SiMgLaOxNy glass (Si:Mg:La = 74:18:8, O:N = 73:27) was studied in r²SCAN+rVV10 (remark: a learned potential made the glass), where its mass per unit volume equals 3.11 g/cm³. Within r²SCAN, tetragonal La2Rh3AuAs4 (space group No. 115) is found to have an electron occupation of the 5d subshell per lanthanum atom of 2.2, an EF-referenced center of mass of the occupied La 5d partial DOS of -2.83 eV, an electron occupation of the 4f subshell per lanthanum atom of 0.2, an EF-referenced center of mass of the occupied La 4f partial DOS of -1.88 eV, an electron occupation of the 4d subshell per rhodium atom of 8.3 and an EF-referenced center of mass of the occupied Rh 4d partial DOS of -2.73 eV.